Simulation summary

Q: What does r²SCAN give for FeCo4Pt in P6/mmm?
A: The magnetic moment is 10.78 μB per formula unit.